Computed values

Q: What does r2SCAN give for Ti$_{3}$Au$_{2}$Ga$_{3}$ intermetallic (Immm, orthorhombic)?
A: The imaginary part of the interband dielectric function at 0.5 eV is 76, the imaginary part of the interband dielectric function at 0.75 eV is 48, the imaginary part of the interband dielectric function at 1 eV is 39, the imaginary part of the interband dielectric function at 1.25 eV is 30, the imaginary part of the interband dielectric function at 1.5 eV is 28 and the imaginary part of the interband dielectric function at 2 eV is 22.

Task: estimate the r²SCAN+U result for LaFeWO6 (Pc).
Answer: CBM effective mass 2.60 m0

Q: What does HISS+SOC give for YInOSe$_{2}$ (P4/nmm, tetragonal)?
A: The calculated lowest direct bandgap is 2.102 eV.

Task: estimate the r²SCAN+rVV10 result for potassium lithium uranium sulfide (K$_{3}$LiU$_{3}$S$_{8}$) (R$\bar{3}$m, rhombohedral).
Answer: CBM effective mass 4.70 m0

Task: estimate the r²SCAN with HSE06 band edges result for a vacant O site ($\mathrm{Va_{O}}$) in double perovskite barium indium tantalate (remark: further charges may be stable).
Answer: ε(−2/−1) − E$_{v}$ 5.30 eV and E$_{c}$ − ε(−2/−1) 0.58 eV

Task: estimate the MACE-MPA-0 (machine-learned potential) result for SrNiH6 (R-3m).
Answer: C44 24.23 GPa, VRH Poisson's ratio 0.269, polycrystalline longitudinal sound velocity 4.816 km s⁻¹, S-wave velocity of the polycrystalline material 2.708 km s⁻¹ and Debye temperature (elastic) 422.6 K

Q: What does r2SCAN give for copper iron oxide (CuFeO) (P4/nmm, tetragonal)?
A: The −ε′/ε″ (633 nm) is 0.01, the α$_{s}$ (opaque sample) is 50 %, the visible light transmittance of a 10 nm film is 34 %, the energy width ΔE of the hyperbolic window is 0.00 eV and the avg. Im ε$_{inter}$ for λ from 800 to 2500 nm is 27.

Q: What does r²SCAN+rVV10 give for a film of cubic YAg(100) on monoclinic V$_{2}$O$_{5}$(001)?
A: The shortest interatomic distance across the interface is 2.25 Å and the interface dipole potential step ΔV is -3.86 eV.

Task: estimate the r²SCAN+rVV10 result for Rb2MoS3 (P-1).
Answer: magnetization M 0.00 μB/atom

Q: What does r2SCAN give for a (10$\bar{1}$0)-oriented surface of YMgGa intermetallic (P$\bar{6}$2m, hexagonal) (top layer Y, then Ga)?
A: The vacuum work function is 3.21 eV.

Task: estimate the r²SCAN+rVV10 result for amorphous C (ρ = 2.8 g/cm³) (remark: a learned potential made the glass; this method failed its lab check; its conductivities tend to be low).
Answer: vibrational thermal conductivity at 100 K in the Allen–Feldman model 0.442 W/(m K), vibrational thermal conductivity at 150 K in the Allen–Feldman model 0.857 W/(m K), vibrational thermal conductivity at 200 K in the Allen–Feldman model 1.29 W/(m K), vibrational thermal conductivity at 250 K in the Allen–Feldman model 1.69 W/(m K), vibrational thermal conductivity at 400 K in the Allen–Feldman model 2.55 W/(m K) and vibrational thermal conductivity at 500 K in the Allen–Feldman model 2.90 W/(m K)

Q: What does r2SCAN give for Nb$_{4}$Mo$_{3}$Pt intermetallic (Pmmm, orthorhombic) ((001) plane strained biaxially by +4.5%, remaining dimensions unchanged)?
A: The lowest ω$_{opt}$(Γ) (< 0 if imaginary) is 41.20 cm-1.